Simulation summary

Q: What does LDA+U give for Li2SrTiO4 in I-42m?
A: The Debye temperature from elastic wave velocities is 502.7 K.

Q: What does DFT (PBEsol) give for orthorhombic TaV₂Ni₆Hg₃ in Cmmm (on the lattice of TaV2Ni6Zn3)?
A: The Debye temperature from elastic wave velocities is 380.9 K.

Task: estimate the DFT (PBEsol) result for SnB2O3F2 in P31m.
Answer: Debye temperature from elastic wave velocities 491.3 K

Task: estimate the DFT (PBEsol) result for tetragonal AuCu₂VSe₄ in P4̄2m.
Answer: Debye temperature from elastic wave velocities 211.8 K